- Cu2TcBr6 (space group P21/c): r2SCAN meta-GGA conventional cell volume (18 atoms) 461.3 Å³
- Pb2ZnPdLa (space group I-4m2, tetragonal): r2SCAN+SOC conventional cell volume 246.4 Å³, number of atoms in the cell 10
- Ni5SrGe2Si (space group Cmcm, orthorhombic): r2SCAN meta-GGA conventional cell volume 526.7 Å³, number of formula units Z 4, volume per atom 14.63 Å³
- Cu2SrSiAs (space group I4mm, tetragonal): r2SCAN meta-GGA conventional cell volume 178.7 Å³, number of atoms in the cell 10
- CO2 (space group Cmce, orthorhombic): DFT-LDA conventional cell volume 148.9 Å³, number of atoms in the cell 12
- Ti2AlSe4 (space group P21/m, monoclinic): r2SCAN+rVV10 conventional cell volume 602.3 Å³, number of atoms in the cell 28, volume per atom 21.51 Å³
- NbTa2 (space group P-3m1): DFT (PBE) conventional cell volume (3 atoms) 54.73 Å³
- Au5Ir2 (space group C2/m, monoclinic): r2SCAN meta-GGA conventional cell volume 232.5 Å³, number of formula units Z 2
- rutile WO2 (space group P42/mnm, tetragonal): PET-OMAD-S (machine-learned potential) conventional cell volume (Z = 2) 65.87 Å³
- Cu2BeSiSe4 (space group I-42m, tetragonal): r2SCAN meta-GGA conventional cell volume (16 atoms) 315.4 Å³
- W2CSe2 (space group R-3m, rhombohedral): rev-vdW-DF2 conventional cell volume (hexagonal axes) 255.8 Å³, number of formula units Z 3
- V4CaO8 (space group Cm, monoclinic): r2SCAN+U conventional cell volume (26 atoms) 290.9 Å³
- Fe4CoSiB2 (space group I4/mcm): r2SCAN meta-GGA conventional cell volume 310.4 Å³, number of formula units Z 4
- Ir9CoTi2 (space group P4/mmm, tetragonal): r2SCAN meta-GGA conventional cell volume 168.6 Å³, number of atoms in the cell 12
- HgCsBrI2 (space group P21/m, monoclinic): SevenNet-0 (machine-learned potential) (remark: doubtful: it relaxed to a cell whose proportions differ from the given one's by over 8%) conventional cell volume 529.4 Å³, number of atoms in the cell 10
- U2Ni12P7 (space group P-6): r2SCAN meta-GGA conventional cell volume 259.8 Å³, number of formula units Z 1